According to MACE-MPA-0+D3(BJ) (machine-learned potential), tetragonal In3GaAs2Sb2 in #115 has a unit-cell volume of 241.6 Å³, a number of formula units Z of 1 and a volume per atom of 30.20 Å³.